Calculated properties

With r2SCAN+rVV10 shifted to the HSE06 gap, we obtain for rhombohedral CeIBrF (R3m, #160) an ordinary index no at 589 nm (E ⊥ c) of 1.89 and a refractive index along the c axis at 589 nm of 1.91. With r2SCAN shifted to the HSE06 gap, we obtain for rhombohedral Th3PuO8 (R-3m, #166) an ordinary index no at 589 nm (E ⊥ c) of 2.19 and a refractive index along the c axis at 589 nm of 2.12.